[PBE] YNi2Ge (Pnma): conventional cell volume = 255.2 Å³, number of atoms in the cell = 16
[PET-OMat-S (machine-learned potential)] Cu3AsS4 (P-43m): conventional cell volume = 187.9 Å³, number of atoms in the cell = 8
[r2SCAN] NbIr3 (P6_3/mmc): conventional cell volume = 119.0 Å³, number of formula units Z = 2
[PET-OMat-S+D3(BJ) (machine-learned potential)] Al2BAs2Sb (Imm2): conventional cell volume = 254.3 Å³, number of formula units Z = 2